Computed values

## TiNiP (space group P$\bar{6}$2m)
r2SCAN meta-GGA results
quadrupole coupling size (Ni): 4.16 MHz
highest NQR line (Ni): 2.09 MHz

## Sr$_{3}$Fe$_{2}$Ge$_{3}$O$_{12}$ (space group Ia$\bar{3}$d)
r2SCAN+U results
calculated band gap: 2.75 eV

## BaCuSe$_{2}$ (space group P4/nmm)
MACE-MPA-0 (machine-learned potential) results
elastic constant C44: 9.68 GPa
Poisson's ratio (Hill average): 0.352
longitudinal speed of sound in a polycrystal: 3.288 km/s
transverse speed of sound in a polycrystal: 1.570 km/s
elastic Debye temperature: 176.8 K

## Cs2Ac2ZrSe6 (space group C2/m), Cs vacancy
r2SCAN+rVV10 with HSE06 band edges results
remark: further charges may be stable
zero phonon line (electron capture at charge 0): 2.15 eV
relaxation energy (electron capture at charge 0): 0.88 eV
mean phonon energy (electron capture at charge 0): 17 meV
lower bound on the Huang Rhys factor (electron capture at charge 0): 52.5
classical barrier to nonradiative capture (electron capture at charge 0): 0.46 eV
emission peak if radiative (electron capture at charge 0): 1.27 eV

## LuAuGe (space group P6$_{3}$mc)
r2SCAN meta-GGA results
absorption of a small sphere in water (400 to 700 nm): 8.3 μm²/μm³
absorption of a small sphere in water (700 to 1350 nm): 2.4 μm²/μm³

## Ru$_{3}$PtCu$_{2}$Al$_{2}$ (space group Fmmm)
MACE-MPA-0 (machine-learned potential) results
volume: 13.3 Å³/atom

## KPt$_{2}$S$_{3}$ (space group R$\bar{3}$m)
r2SCAN + SOC results
remark: The undoped crystal's own electrons and holes change the coefficient by 10 μV/K or more up to 10¹⁸ per cm³ at 900 K, and the second set's often at heavier doping and lower temperature too. Those values hang on the gap, and on giving electrons and holes the same relaxation time. r2SCAN usually makes a gap too narrow. HSE06 gives these bands a gap of 2.03 eV
undoped conductivity over relaxation time (900 K): 0.0060 ×10¹⁸ per Ω m s

## CrPO$_{4}$ (space group Pnma)
r2SCAN+U results
bulk over shear modulus: 1.27
longitudinal sound speed: 6.96 km/s
transverse sound speed: 4.31 km/s
mean sound speed: 4.75 km/s
Debye temperature: 642 K
minimum lattice thermal conductivity: 1.8 W/(m K)